Simulation summary

In2Se3 (space group Imm2) by r2SCAN+rVV10 -> calculated E_gap 0.63 eV; vs measured: In2Se3 (α): band gap 1.2 eV
ZnAl2ZrN4 (space group Pm) by QSGW -> calculated E_gap 4.44 eV
W3VCN (space group Imm2), -3% biaxial strain in the (010) plane by HSE12s -> calculated E_gap 0.00 eV
BiRuO4 (space group Cmcm) by hybrid DFT (HSE06) -> calculated E_gap 2.01 eV